[DFT-PBEsol] hexagonal CdS (P6₃/mmc, No. 194), -1% uniaxial strain along [11-20]: energy relative to the unstrained cell = 0.471 meV/atom, uniaxial stress, positive in tension = -0.670 GPa
[DFT-PBEsol] tetragonal AsMgNa (P4/nmm, No. 129), +1% biaxial strain in the (001) plane: energy relative to the unstrained cell = 0.778 meV/atom, mean in-plane stress, positive in tension = 0.697 GPa
[PET-OMat-S (machine-learned potential)] 3C-SiC (F-43m), +4.5% biaxial strain in the (110) plane: energy relative to the unstrained cell = 65.00 meV/atom, mean in-plane stress, positive in tension = 20.31 GPa
[MACE-MPA-0 (machine-learned potential)] cubic Fe₃NRh (Pm3̄m, No. 221), +1.6% biaxial strain in the (111) plane: energy relative to the unstrained cell = 5.092 meV/atom, mean in-plane stress, positive in tension = 4.416 GPa